DFT results

MgSn2Bi2 (Cmc21)
functional: DFT-r2SCAN
conventional cell volume: 575.2 Å³
number of formula units Z: 4
volume per atom: 28.76 Å³